Computed values

Within DFT (r2SCAN), rutile-type CoF2 (remark: other calculations of this phase find no net moment) is found to have a total spin moment of 3.0 μB per formula unit.
Sn2CuSr (space group #63) was studied in DFT (r2SCAN), where its net moment equals 0.00 μB/formula unit.
Within DFT (r2SCAN), FeSe2 (space group #61) is found to have a magnetic moment per formula unit of 0.00 μB.
Within DFT (r2SCAN), Ir3Co2Fe3 (space group #47) is found to have a total magnetic moment of 15.8 μB/formula unit.
Within r2SCAN+U, In2ScCu3O6 (space group #193) is found to have a total magnetic moment per formula unit of 0.00 μB.
Within DFT (PBEsol), Hf2TiSe6 (space group Immm) (remark: another spin order may be lower) is found to have a magnetic moment of 0.63 μB per formula unit.
AcPt3 (space group Pm-3m) was studied in DFT (r2SCAN), where its magnetic moment equals 0.00 μB/formula unit.
Within DFT (r2SCAN), CrTa5 (space group #12) is found to have a total spin moment of 0.00 μB/formula unit.